CaO₄Y₂ (space group Cmcm), substitutional Li on the Ca site by DD-RSH-CAM (remark: further charges may be stable) => (-/+) level relative to the valence band maximum 1.71 eV, (-/+) level's depth below the conduction band minimum 4.47 eV
O₆Ta₂Zn (space group Pbcn), substitutional N on the O site, crystallographic site 8d, x/a = 0.24, y/b = 0.21, z/c = 0.07 by r2SCAN with HSE06 band edges => (0/+) level relative to the valence band maximum 1.41 eV, (0/+) level's depth below the conduction band minimum 3.24 eV, (-/0) level relative to the valence band maximum 1.58 eV, (-/0) level's depth below the conduction band minimum 3.07 eV
SeTe₃Zn₄ (space group P4̄3m), H in an interstitial position by DD-RSH-CAM => (-/+) level relative to the valence band maximum 1.45 eV, (-/+) level's depth below the conduction band minimum 1.08 eV
Cd₄Se₃Te (space group P4̄3m), Te vacancy defect by r2SCAN+rVV10 with HSE06 band edges => (0/2+) level relative to the valence band maximum 0.74 eV, (0/2+) level's depth below the conduction band minimum 0.66 eV
h-BN (space group P6₃/mmc), N vacancy defect neighboring substitutional C on the B site by HSE06 (remark: C_B–v_N can rearrange into a lower defect) => (+/2+) level relative to the valence band maximum 1.02 eV, (+/2+) level's depth below the conduction band minimum 4.53 eV, (0/+) level relative to the valence band maximum 2.41 eV, (0/+) level's depth below the conduction band minimum 3.14 eV, (2-/0) level relative to the valence band maximum 3.91 eV, (2-/0) level's depth below the conduction band minimum 1.64 eV
BeCd₃Se₄ (space group P4̄3m), substitutional Al on the Be site by HSE06 => (0/+) level relative to the valence band maximum 2.10 eV, (0/+) level's depth below the conduction band minimum 0.02 eV
CaH₂O₇P₂ (space group C2/c), substitutional F on the O site, 8f site at (0.09, 0.24, 0.6) by HSE06 => (-/+) level relative to the valence band maximum 4.91 eV, (-/+) level's depth below the conduction band minimum 2.79 eV
HfS₃ (space group P2₁/m), substitutional F on the S site, at (0.74, 0.25, 0.45) on a 2e lattice site by r2SCAN+rVV10 with HSE06 band edges (remark: further charges may be stable) => (0/+) level relative to the valence band maximum 1.87 eV, (0/+) level's depth below the conduction band minimum 0.10 eV